LaYPdGa (Amm2) by r2SCAN -> width of hyperbolic range 0.00 eV, mean interband ε2 from 800 to 2500 nm 38
La3Y2NbN6 (C2/m) by r2SCAN -> width of hyperbolic range 0.00 eV, mean interband ε2 from 800 to 2500 nm 6.3
La2RhAu3Ga4 (P-4m2) by r2SCAN -> width of hyperbolic range 0.00 eV, mean interband ε2 from 800 to 2500 nm 42
Ca2Rh4InGa3 (P-4m2) by r2SCAN -> width of hyperbolic range 0.00 eV, mean interband ε2 from 800 to 2500 nm 46
LaNi2In2 (C2/m) by r2SCAN -> width of hyperbolic range 0.00 eV, mean interband ε2 from 800 to 2500 nm 32
MgZrPd2Ag2In2 (P-4m2) by r2SCAN -> width of hyperbolic range 0.00 eV, mean interband ε2 from 800 to 2500 nm 37
SrCa4Sn15 (P4/mmm) by r2SCAN -> width of hyperbolic range 0.00 eV, mean interband ε2 from 800 to 2500 nm 93
Gd3CoNi (C2/m) by r2SCAN -> width of hyperbolic range 0.00 eV, mean interband ε2 from 800 to 2500 nm 35